Calculated properties

HSE06 gives InV2O6 in P-1 a computed band gap of 2.27 eV. HSE06 gives AgNbSe3 in Pnma a computed Eg (direct) of 0.31 eV. PBEsol predicts that InAlSe2 in C2/m (constrained to the InAlS2 lattice) has a lowest optical phonon frequency at Γ (imaginary shown as negative) of 32.99 cm^-1. r²SCAN predicts that Zr5AgSn3 in P6_3/mcm has an elastic constant C11 of 207 GPa, an elastic constant C12 of 89.4 GPa, an elastic constant C13 of 55.9 GPa, an elastic constant C33 of 218 GPa and an elastic constant C44 of 48.7 GPa. r2SCAN+rVV10 gives NaHgScCl6 in P-31c a zz component of the Na electric-field-gradient tensor in its principal axis system of 0.00 ×10²¹ V/m², a zz component of the Sc electric-field-gradient tensor in its principal axis system of -0.134 ×10²¹ V/m², an electric field gradient asymmetry η at the scandium nucleus of 0.00, a Sc quadrupolar coupling magnitude of 0.713 MHz, a highest nuclear quadrupole resonance frequency of scandium of 0.153 MHz and a zz component of the Cl electric-field-gradient tensor in its principal axis system of -8.07 ×10²¹ V/m². optB88-vdW predicts that InAl3SbAs3 in Pm (constrained to the InGa3SbAs3 lattice) has a computed band gap of 0.63 eV. r2SCAN+rVV10 predicts that C17H18O in P-1 has a convex hull distance ΔE_hull of 127 meV/atom, an E_coh of 4.99 eV atom⁻¹ and a density of 1.27 g cm⁻³. r²SCAN predicts that K2Mg3F8 in C2/m has a VB1–VB2 splitting of 0.00 eV. r2SCAN+U predicts that LuWO4 in I4_1/a has a zz component of the Lu electric-field-gradient tensor in its principal axis system of 4.39 ×10²¹ V/m², an electric field gradient asymmetry η at the lutetium nucleus of 0.02, a Lu quadrupolar coupling magnitude of 370 MHz, a highest nuclear quadrupole resonance frequency of lutetium of 79.3 MHz, a zz component of the W electric-field-gradient tensor in its principal axis system of 1.52 ×10²¹ V/m² and an electric field gradient asymmetry η at the tungsten nucleus of 0.27. r²SCAN predicts that thortveitite-type yttrium disilicate has a density of 4.01 g cm⁻³, a formation energy with respect to competing phases of -23 meV/atom and an E_coh of 6.91 eV atom⁻¹. Measurements on Y2Si2O7 (C2/m) find a density of 4.02 g/cm³ (β, theoretical (X-ray) density). r2SCAN + SOC gives Rb3Os2Br9 in P6_3/mmc a valence-band spin-splitting energy of 0.00 meV, a VB spin-splitting coefficient α of 0.00 eV Å, a CB spin splitting of 0.00 meV and a conduction-band spin-splitting constant α of 0.00 eV Å. DD-RSH-CAM gives the V_O defect in Rb2WO4 (rubidium tungstate) in C2/m (4i Wyckoff site with reduced coordinates (0.17, 0, 0.63)) (remark: further charges may be stable) a (2+/0) level relative to the valence band maximum of 4.82 eV, a (2+/0) level's depth below the conduction band minimum of 3.92 eV, a (0/-) level relative to the valence band maximum of 8.12 eV and a (0/-) level's depth below the conduction band minimum of 0.62 eV.